Simulation summary

[DFT (r2SCAN)] Ni₆Si₂B(10-10) surface (#189), NM calculation: surface energy per unit area = 2.3 J/m²
[DFT (r2SCAN)] RuGaO₄ (#109): elastic shear modulus = 94 GPa, Young's modulus E = 247 GPa
[r2SCAN+rVV10] Rb2Tc3Se6 (C2/c): avg. Bader charge (Rb) = 0.80 e, avg. Bader charge (Tc) = 0.70 e, avg. Bader charge (Se) = -0.62 e
[r2SCAN+rVV10] Ga₂Ba₄Te₂S₅ (#127): ⟨V_Bader⟩(Ba) = 26.3 Å^3, ⟨V_Bader⟩(Ga) = 14.4 Å^3, ⟨V_Bader⟩(Te) = 41.3 Å^3, ⟨V_Bader⟩(S) = 30.0 Å^3
[r2SCAN+rVV10] RhBa₆As₂Br₃ (#12): hole effective mass along b = 6.8 m_e, hole mass 2° off the a-axis = 6.9 m_e, hole effective mass m_h* at 2° from the (001) normal = 15 m_e
[r2SCAN and HSE06] TiAgF₆ (#2): strongest IR peak position = 471 cm⁻¹, band strength A of the most intense IR absorption = 1326 km/mol, total IR intensity = 4389 km/mol, highest polar longitudinal optical phonon frequency = 743 cm⁻¹
[HSE06 + spin-orbit coupling] SnAs₄Te₇ (#164), hole-type charge carriers: Seebeck coefficient at 600 K and a carrier concentration of 1e+19 cm⁻³ = 146 μV K⁻¹, Seebeck coefficient at 600 K and a carrier concentration of 1e+20 cm⁻³ = 185 μV K⁻¹
[r2SCAN+rVV10] InBaLiSb₂ (#119): formation energy relative to the convex hull = 0.0 meV/atom, energy of cohesion = 3.25 eV per atom, density = 5.61 g/cc, energy of formation including the spin-orbit interaction = -0.831 eV per atom
[DFT (r2SCAN)] CoTa₂Ti₂ (#139): CIE 1976 lightness = 79, CIELAB red-green coordinate a* = 4, colour coordinate b* = 3, colour coordinate C* (CIELAB) = 5
[r2SCAN with HSE06 band edges] Cu₃AgO₂ (#166), Cu_Ag center, defect formation energy minimized over growth conditions (remark: Its formation energy is below zero at every Fermi level, so either the crystal takes up this defect in bulk, or a competing phase that would limit it isn't listed): formation energy at the VBM for charge state 0 = -0.12 eV
[r2SCAN+rVV10] non-crystalline ZrO₂–Sc₂O₃ (92.5 mol% ZrO₂, 7.5 mol% Sc₂O₃) (remark: a learned potential made the glass): density = 5.359 g/cc, elastic modulus = 147.683 GPa, average cation coordination number = 6.542, mean bond length ⟨d⟩ = 2.134 Å, formation energy per atom (E_form) = -3.683 eV per atom
[DFT (r2SCAN)] Ti₃ZrHf₄ (#25): number of 5d electrons per hafnium atom in filled states = 3.0, centroid of the occupied Hf 5d PDOS (E_F = 0) = -1.65 eV, number of 4d electrons per zirconium atom in filled states = 3.3, centroid of the occupied Zr 4d PDOS (E_F = 0) = -1.57 eV, number of 3d electrons per titanium atom in filled states = 2.9, centroid of the occupied Ti 3d PDOS (E_F = 0) = -1.27 eV
[DFT (LDA)] C₆H₂₈N₆S₆Ge₂ (#2) (remark: doubtful: the cell isn't fully relaxed): average electron effective mass = 1.97 m_e
[hybrid DFT (HSE06)] Al₂CuO₄ (#8): largest unsigned sphere-projected magnetic moment among copper sites = 0.80 Bohr magnetons, largest unsigned sphere-projected magnetic moment among oxygen sites = 0.11 Bohr magnetons
[r2SCAN+rVV10] Mo (110) on a Hf-ended SrHfO₃ (101) substrate: vertical distance across the interface = 1.82 Å
[r2SCAN+U] MoGa₂MnO₆ (#15), at T = 300 K: frequency at 50% cumulative lattice thermal conductivity for 100 nm grains = 83 cm⁻¹, frequency at 90% cumulative lattice thermal conductivity for 100 nm grains = 211 cm⁻¹
[DFT (r2SCAN)] Rh₆MgY₅ (#71): Y 4d projected DOS at the Fermi level (states/eV per Y atom) = 0.28, Rh 4d projected DOS at the Fermi level (states/eV per Rh atom) = 0.22
[r2SCAN+D3(BJ)+SOC] AgTi₂ZrN (#123), -1% uniaxial strain parallel to [110]: average volume per atom = 15 Å³/atom
[WC] CrTiC₂ (#160): density of electronic states g(E) within roughly 0.2 eV on either side of the Fermi level = 0.083 states/eV per atom
[r2SCAN+rVV10] non-crystalline (Ga₂O₃)₀.₂₈(SiO₂)₀.₄(WO₃)₀.₂₆₇(In₂O₃)₀.₀₅₃ (remark: a learned potential made the glass; the cells have voids): dielectric constant (electronic part) = 2.99, relative permittivity ε_r (static) = 7.76
[DFT (r2SCAN)] SnRh₂BaAs (#107): ⟨V_Bader⟩(Ba) = 27.6 Å^3, ⟨V_Bader⟩(Rh) = 19.9 Å^3, ⟨V_Bader⟩(Sn) = 27.8 Å^3, ⟨V_Bader⟩(As) = 21.8 Å^3
[hybrid DFT (HSE06)] wurtzite GaN, (Va_N–Cd_Ga) defect complex: charge-state transition level (0/2+) referenced to the VBM = 0.62 eV, charge-state transition level (0/2+) under the CBM = 2.57 eV
[hybrid DFT (HSE06)] SnMg₂O₄(0 0 1) surface (#91), terminated by a half layer of Mg, with MgSnO₄ beneath, from the bulk band edges: surface ionization potential (IP) = 7.3 eV
[DFT (r2SCAN)] Ni3Cu2Al5 (Cmmm), (100) surface, 8.1 Å film: vacuum work function = 4.8 eV